Simulation summary

With r2SCAN with HSE06 band edges, we obtain for a substitutional potassium impurity at the barium site (K_Ba) in dibarium magnesium disilicate (P-421m) (in the growth that favours it most) (remark: further charges may be stable) a formation energy with Fermi level at valence band top (charge 0) of 1.37 eV and a formation energy with Fermi level at valence band top (charge -1) of 2.93 eV.

Calculations on a silicon vacancy (V_Si) in CsSmSiS4 (P212121) (in the growth that favours it most) with r2SCAN+rVV10 with HSE06 band edges yield a formation energy with Fermi level at valence band top (charge -4) of 12.62 eV.

With r2SCAN with HSE06 band edges, we obtain for a substitutional manganese impurity at the titanium site (Mn_Ti) in thulium dititanate (Fd-3m) (in the growth that favours it most) (remark: further charges may be stable) a formation energy with Fermi level at valence band top (charge -2) of 6.21 eV.

With r2SCAN with HSE06 band edges, we obtain for interstitial H in NaW2O5(AsO4) (P212121) (in the growth that favours it most) (remark: further charges may be stable) a formation energy with Fermi level at valence band top (charge +1) of -2.32 eV.

Calculations on F on O's site in C16H16O5S (P-1) (site 2i at 0.1 0.23 0.45, in equilibrium with the phases into which the crystal would decompose) with r2SCAN+rVV10 with HSE06 band edges (remark: further charges may be stable) yield a formation energy with Fermi level at valence band top (charge +1) of -0.05 eV, a formation energy with Fermi level at valence band top (charge 0) of 1.05 eV and a formation energy with Fermi level at valence band top (charge -1) of 5.58 eV.

With r2SCAN+rVV10 with HSE06 band edges, we obtain for a substitutional lithium impurity at the zinc site (Li_Zn) in Zn2TeSe (R3m) (site 3a at 0 0 0.49, in the growth that favours it most) a formation energy with Fermi level at valence band top (charge 0) of 0.56 eV and a formation energy with Fermi level at valence band top (charge -1) of 0.63 eV.

Calculations on a bromine self-interstitial (Br_i) in Pb2(BO3)Br (P321) (in the growth that favours it most) with r2SCAN with HSE06 band edges yield a formation energy with Fermi level at valence band top (charge 0) of 1.88 eV and a formation energy with Fermi level at valence band top (charge -1) of 2.96 eV.

With r2SCAN+rVV10 with HSE06 band edges, we obtain for a substitutional fluorine impurity at the sulfur site (F_S) in Sb2Te2S (R-3m) (in the growth that favours it most) a formation energy with Fermi level at valence band top (charge +1) of 0.55 eV, a formation energy with Fermi level at valence band top (charge 0) of 1.00 eV and a formation energy with Fermi level at valence band top (charge -1) of 1.64 eV.

Calculations on a rubidium vacancy (V_Rb) in 6H-rubidium magnesium trifluoride (site 4f at 1/3 2/3 0.1, in the growth that favours it most) with r2SCAN with HSE06 band edges (remark: further charges may be stable) yield a formation energy with Fermi level at valence band top (charge 0) of 0.94 eV and a formation energy with Fermi level at valence band top (charge -1) of 3.56 eV.

With r2SCAN+rVV10 with HSE06 band edges, we obtain for a substitutional fluorine impurity at the tellurium site (F_Te) in 2H-tungsten(IV) telluride (in the growth that favours it most) a formation energy with Fermi level at valence band top (charge +1) of 1.74 eV, a formation energy with Fermi level at valence band top (charge 0) of 2.45 eV, a formation energy with Fermi level at valence band top (charge -1) of 3.48 eV, a formation energy with Fermi level at valence band top (charge -2) of 5.11 eV and a formation energy with Fermi level at valence band top (charge -3) of 6.61 eV.

Calculations on a zinc vacancy (V_Zn) in Zn2Sn2As3N (C2) (in equilibrium with the phases into which the crystal would decompose) with r2SCAN with HSE06 band edges (remark: further charges may be stable) yield a formation energy with Fermi level at valence band top (charge +2) of 2.54 eV, a formation energy with Fermi level at valence band top (charge +1) of 2.39 eV, a formation energy with Fermi level at valence band top (charge 0) of 2.27 eV and a formation energy with Fermi level at valence band top (charge -2) of 3.25 eV.

With r2SCAN+rVV10 with HSE06 band edges, we obtain for a substitutional lithium impurity at the zinc site (Li_Zn) in AgZnGaTe3 (Cm) (in the growth that favours it most) a formation energy with Fermi level at valence band top (charge 0) of 0.38 eV and a formation energy with Fermi level at valence band top (charge -1) of 0.41 eV.

With r2SCAN with HSE06 band edges, we obtain for an oxygen self-interstitial (O_i) in tin(II) tetraborate (Pmn21) (in the growth that favours it most) (remark: further charges may be stable) a formation energy with Fermi level at valence band top (charge +2) of 4.46 eV, a formation energy with Fermi level at valence band top (charge +1) of 3.72 eV, a formation energy with Fermi level at valence band top (charge 0) of 4.14 eV, a formation energy with Fermi level at valence band top (charge -1) of 6.92 eV and a formation energy with Fermi level at valence band top (charge -2) of 9.54 eV.

Calculations on interstitial H in Y2(CN2)3 (C2/m) (in the growth that favours it most) with r2SCAN with HSE06 band edges yield a formation energy with Fermi level at valence band top (charge +1) of -0.66 eV and a formation energy with Fermi level at valence band top (charge -1) of 3.96 eV.

Calculations on a substitutional magnesium impurity at the gallium site (Mg_Ga) in tetragonal silver gallium disulfide (in the growth that favours it most) with r2SCAN with HSE06 band edges (remark: further charges may be stable) yield a formation energy with Fermi level at valence band top (charge +1) of 1.75 eV, a formation energy with Fermi level at valence band top (charge 0) of 0.89 eV and a formation energy with Fermi level at valence band top (charge -1) of 1.32 eV.

Calculations on a selenium vacancy (V_Se) in AgGaP2Se6 (P-31c) (in the growth that favours it most) with r2SCAN+rVV10 with HSE06 band edges yield a formation energy with Fermi level at valence band top (charge 0) of 0.54 eV and a formation energy with Fermi level at valence band top (charge -1) of 2.19 eV.

With r2SCAN+rVV10 with HSE06 band edges, we obtain for a sulfur vacancy (V_S) in Cs5Nb2S4Cl9 (Immm) (in the growth that favours it most) a formation energy with Fermi level at valence band top (charge 0) of 0.19 eV and a formation energy with Fermi level at valence band top (charge -1) of 2.38 eV.

Calculations on an aluminum vacancy (V_Al) in InAlN2 (Pna21) (in equilibrium with the phases into which the crystal would decompose) with r2SCAN with HSE06 band edges (remark: further charges may be stable) yield a formation energy with Fermi level at valence band top (charge +3) of 2.25 eV, a formation energy with Fermi level at valence band top (charge +2) of 3.32 eV, a formation energy with Fermi level at valence band top (charge +1) of 4.95 eV, a formation energy with Fermi level at valence band top (charge 0) of 6.60 eV, a formation energy with Fermi level at valence band top (charge -1) of 8.56 eV and a formation energy with Fermi level at valence band top (charge -2) of 10.87 eV.

With r2SCAN with HSE06 band edges, we obtain for a substitutional neodymium impurity at the zinc site (Nd_Zn) in MgZnS2 (Pmc21) (in the growth that favours it most) (remark: further charges may be stable) a formation energy with Fermi level at valence band top (charge +1) of -0.95 eV, a formation energy with Fermi level at valence band top (charge 0) of 2.46 eV, a formation energy with Fermi level at valence band top (charge -1) of 6.47 eV and a formation energy with Fermi level at valence band top (charge -2) of 10.88 eV.

With r2SCAN with HSE06 band edges, we obtain for a substitutional calcium impurity at the sodium site (Ca_Na) in sodium tetrahydridoborate (P42/nmc) (in equilibrium with the phases into which the crystal would decompose) a formation energy with Fermi level at valence band top (charge +1) of -3.70 eV, a formation energy with Fermi level at valence band top (charge 0) of 2.74 eV and a formation energy with Fermi level at valence band top (charge -1) of 9.91 eV.

With r2SCAN+rVV10 with HSE06 band edges, we obtain for a selenium-on-sulfur antisite (Se_S) in Mg3Se2S (Cc) (in the growth that favours it most) a formation energy with Fermi level at valence band top (charge 0) of -0.07 eV.

Calculations on hydrogen in an interstitial position (H_i) in Ca2Al2Hf2O9 (Pbcn) (in the growth that favours it most) with r2SCAN with HSE06 band edges (remark: further charges may be stable) yield a formation energy with Fermi level at valence band top (charge +1) of -2.24 eV and a formation energy with Fermi level at valence band top (charge -1) of 6.50 eV.

Calculations on a substitutional manganese impurity at the zirconium site (Mn_Zr) in Bi2PdZrO6 (C2) (in the growth that favours it most) with r2SCAN with HSE06 band edges (remark: further charges may be stable; Its formation energy is below zero at every Fermi level, so either the crystal takes up this defect in bulk, or a competing phase that would limit it isn't listed) yield a formation energy with Fermi level at valence band top (charge +3) of -0.41 eV, a formation energy with Fermi level at valence band top (charge 0) of -0.39 eV, a formation energy with Fermi level at valence band top (charge -2) of 3.28 eV and a formation energy with Fermi level at valence band top (charge -3) of 5.09 eV.

Calculations on a germanium vacancy (V_Ge) in cadmium germanium nitride (I-42d) (in equilibrium with the phases into which the crystal would decompose) with r2SCAN with HSE06 band edges yield a formation energy with Fermi level at valence band top (charge +4) of 1.82 eV, a formation energy with Fermi level at valence band top (charge +3) of 2.37 eV, a formation energy with Fermi level at valence band top (charge +2) of 2.84 eV, a formation energy with Fermi level at valence band top (charge 0) of 6.18 eV and a formation energy with Fermi level at valence band top (charge -1) of 8.43 eV.